Calculated properties

Task: estimate the r²SCAN result for Lu7ScHf6N14 (R-3).
Answer: unit cell volume (hexagonal axes) 1031 Å³ and number of formula units Z 3